DyCsS2 [P6_3/mmc] (at 600 kelvin) was studied in r2SCAN+rVV10, where its cubic forces at classical thermal displacements percent of harmonic equals 27, its four phonon percent of heat carrying phonons scattering equals 17 and its tunnelling percent of conductivity equals 6.